{"formula": "Ag2Rh5", "sg": "I4/mmm", "xc": "PET-MAD-S 1.6 (machine-learned potential)", "E_f [eV per atom]": 0.1}
{"formula": "Pt7CuBi2Sb2", "sg": "I4/mmm", "xc": "r2SCAN", "R(450 nm) [%]": 58, "R(550 nm) [%]": 63, "R(633 nm) [%]": 67, "R(650 nm) [%]": 67}
{"formula": "Al2SiTe", "sg": "I-42d", "case": "Te vacancy", "xc": "r²SCAN+rVV10 with HSE06 band edges", "unpaired electron number in the q = +2 state": 0.00, "unpaired electron number in the q = +1 state": 1, "unpaired electron number in the q = 0 state": 0.00}
{"formula": "orthorhombic CoBi3O7", "sg": "Ama2", "xc": "r²SCAN+U", "C44 [GPa]": 54.7, "C55 [GPa]": 37.9, "C66 [GPa]": 58.9}
{"formula": "tetragonal Al3Pt2Ir", "sg": "P4/mmm", "xc": "r2SCAN", "average QTAIM atomic volume of Ir [Å^3]": 23.7, "average QTAIM atomic volume of Pt [Å^3]": 23.3, "average QTAIM atomic volume of Al [Å^3]": 4.8}
{"formula": "tetragonal AgFeLa2C", "sg": "P4/mmm", "xc": "r2SCAN", "unscreened Drude plasma energy [eV]": 2.43, "unscreened plasma energy (minimum over polarisation directions) [eV]": 2.37, "lowest bulk plasmon energy [eV]": 11.15, "solar absorptance αs (opaque) [%]": 48, "fraction of daylight transmitted by a 10-nm-thick film [%]": 28, "width of the hyperbolic region [eV]": 0.00}
{"formula": "orthorhombic Bi3Pd4Ca2", "sg": "Cmce", "xc": "r2SCAN", "Ca-site Vzz [×10²¹ V/m²]": 1.78, "EFG asymmetry parameter η at the Ca site": 0.68, "abs(CQ) for Ca [MHz]": 1.76, "highest ν_NQR(Ca) [MHz]": 0.359}
{"formula": "orthorhombic AlLa3Se6", "sg": "Cmc2_1", "xc": "r²SCAN+rVV10 and r²SCAN", "C11 [GPa]": 94.3, "C12 [GPa]": 35.6, "C13 [GPa]": 39.5, "C22 [GPa]": 82.0, "C23 [GPa]": 31.7, "C33 [GPa]": 96.8}
{"formula": "orthorhombic SnP4O12", "sg": "Pbcn", "xc": "r2SCAN", "number of 5s electrons per tin atom in filled states": 0.6, "VBM-referenced center of mass of the occupied Sn 5s partial DOS [eV]": -8.73, "number of 5p electrons per tin atom in filled states": 0.9, "VBM-referenced center of mass of the occupied Sn 5p partial DOS [eV]": -6.13, "number of 3p electrons per phosphorus atom in filled states": 1.1, "VBM-referenced center of mass of the occupied P 3p partial DOS [eV]": -5.98}
{"formula": "CsO2Cl", "sg": "Cmcm", "xc": "AM05", "atomic volume [A^3/atom]": 25}
{"formula": "rhombohedral ZnPd2Ba", "sg": "R-3m", "xc": "r2SCAN", "bulk modulus B0 [GPa]": 54}
{"formula": "BeGeAsP", "sg": "Cc", "xc": "HSE06", "theoretical smallest direct gap [eV]": 1.71}
{"formula": "A15 Mo3Al", "sg": "Pm-3n", "case": "Bi incorporated on the Al sublattice, 1 in 8", "xc": "PBEsol", "average DOS within approximately ±0.4 eV of the Fermi level [states/eV per atom]": 0.478}
{"formula": "ScHfZr14", "sg": "Amm2", "xc": "r2SCAN", "density of states at the Fermi energy including spin-orbit interaction [per eV per atom]": 0.97, "cohesive energy per atom with spin-orbit coupling (SOC) [eV per atom]": 5.45}
{"formula": "tetragonal Sn3Pd4LaSr2", "sg": "P-4m2", "xc": "r2SCAN", "atomic volume [A^3/atom]": 25}
{"formula": "SiO2(101) (P4_12_12)/ZnGeN2(010) stack", "xc": "r²SCAN+rVV10", "shortest film–substrate distance [Å]": 1.73}